Ag2Ti(BF4)F7 [P-4] | r2SCAN+rVV10 | cell volume V: 200.5 Å³ | number of formula units Z: 1
HgZn₅Se₃Te₃ [P3m1] | PBE+U | unit-cell volume: 325.0 Å³ | number of formula units Z: 1
Mg₂Hf₄TiNbN₈ [I4/mmm] | DFT-r2SCAN | unit cell volume (Z = 2): 348.5 Å³
YAsO₃ [R3m] | MACE-MPA-0 (machine-learned potential) | conventional cell volume (hexagonal axes): 269.3 Å³ | number of atoms in the cell: 15